First-principles data

| Compound | Symmetry | System | Theory | Remark | Result |
|---|---|---|---|---|---|
| hexagonal CaZnSi | No. 194 | conduction-band electrons | r²SCAN+SOC | The undoped crystal's own electrons and holes change the coefficient by 10 μV/K or more up to 10²¹ per cm³ at 300 K, up to 10²¹ at 600 K and up to 10²¹ at 900 K, and the second set's often at heavier doping and lower temperature too. Those values hang on the overlap, and on giving electrons and holes the same relaxation time. r2SCAN can close a real gap. HSE06 gives these bands no gap | maximum PF/τ at 300 K 11 ×10¹⁰ W/(m K² s); maximum PF/τ at 600 K 34 ×10¹⁰ W/(m K² s); maximum PF/τ at 900 K 46 ×10¹⁰ W/(m K² s) |
| monoclinic Cu₂ZrSeS₂ | No. 12 | hole carriers | r²SCAN+SOC | The undoped crystal's own electrons and holes change the coefficient by 10 μV/K or more up to 10¹⁸ per cm³ at 600 K and up to 10¹⁹ at 900 K, and the second set's often at heavier doping and lower temperature too. Those values hang on the gap, and on giving electrons and holes the same relaxation time. r2SCAN usually makes a gap too narrow. HSE06 gives these bands a gap of 1.23 eV | maximum PF/τ at 600 K 22 ×10¹⁰ W/(m K² s); maximum PF/τ at 900 K 36 ×10¹⁰ W/(m K² s) |
| tetragonal CuAlGeSe₄ | No. 82 | hole carriers | HSE06+SOC | - | maximum power factor divided by relaxation time at 300 K with a Seebeck coefficient magnitude of at least 100 μV/K 18 ×10¹⁰ W/(m K² s) |
| Na5WO4N | Cmc21 | electrons | r²SCAN+SOC | - | maximum PF/τ at 300 K 8.2 ×10¹⁰ W/(m K² s); maximum PF/τ at 600 K 12 ×10¹⁰ W/(m K² s); maximum PF/τ at 900 K 12 ×10¹⁰ W/(m K² s) |
| orthorhombic YAlS₃ | No. 62 | conduction-band electrons | HSE06+SOC | - | maximum PF/τ at 300 K 22 ×10¹⁰ W/(m K² s); maximum PF/τ at 600 K 48 ×10¹⁰ W/(m K² s); maximum PF/τ at 900 K 63 ×10¹⁰ W/(m K² s) |
| monoclinic Ag₂HgGeTe₂S₂ | No. 5 | conduction-band electrons | HSE06+SOC | - | maximum PF/τ at 300 K 3.7 ×10¹⁰ W/(m K² s); maximum PF/τ at 600 K 13 ×10¹⁰ W/(m K² s); maximum PF/τ at 900 K 25 ×10¹⁰ W/(m K² s) |
| Cu2CdSnTe3S | Cm | holes | r²SCAN+SOC | The undoped crystal's own electrons and holes change the coefficient by 10 μV/K or more up to 10¹⁸ per cm³ at 300 K, up to 10¹⁹ at 600 K and up to 10²⁰ at 900 K, and the second set's often at heavier doping and lower temperature too. Those values, of which some even have their sign reversed, hang on the gap, and on giving electrons and holes the same relaxation time. r2SCAN usually makes a gap too narrow. HSE06 gives these bands a gap of 0.62 eV | maximum power factor divided by relaxation time at 300 K with a Seebeck coefficient magnitude of at least 100 μV/K 5.2 ×10¹⁰ W/(m K² s); maximum power factor divided by relaxation time at 600 K with a Seebeck coefficient magnitude of at least 100 μV/K 24 ×10¹⁰ W/(m K² s) |
| triclinic H₅As₃O₁₀ | No. 2 | hole carriers | r²SCAN+SOC | The holes are so heavy that they may hop rather than move in bands, which the calculation assumes | maximum PF/τ at 300 K 7.9 ×10¹⁰ W/(m K² s); maximum PF/τ at 600 K 12 ×10¹⁰ W/(m K² s); maximum PF/τ at 900 K 13 ×10¹⁰ W/(m K² s) |
| monoclinic Na(C₂H₅O₂N)(NO₃) | No. 9 | hole carriers | HSE06+SOC | - | maximum PF/τ at 300 K 8.0 ×10¹⁰ W/(m K² s); maximum PF/τ at 600 K 11 ×10¹⁰ W/(m K² s); maximum PF/τ at 900 K 11 ×10¹⁰ W/(m K² s) |
| orthorhombic Sr₅P₄ | No. 64 | hole carriers | HSE06+SOC | - | maximum PF/τ at 300 K 7.2 ×10¹⁰ W/(m K² s); maximum PF/τ at 600 K 13 ×10¹⁰ W/(m K² s); maximum PF/τ at 900 K 17 ×10¹⁰ W/(m K² s) |
| tetragonal Li₂O | No. 136 | conduction-band electrons | r²SCAN+SOC | - | maximum PF/τ at 300 K 6.8 ×10¹⁰ W/(m K² s); maximum PF/τ at 600 K 19 ×10¹⁰ W/(m K² s); maximum PF/τ at 900 K 34 ×10¹⁰ W/(m K² s) |
| orthorhombic In₂SnO₅ | No. 63 | conduction-band electrons | r²SCAN+SOC | - | maximum PF/τ at 300 K 2.0 ×10¹⁰ W/(m K² s); maximum PF/τ at 600 K 5.5 ×10¹⁰ W/(m K² s); maximum PF/τ at 900 K 9.8 ×10¹⁰ W/(m K² s) |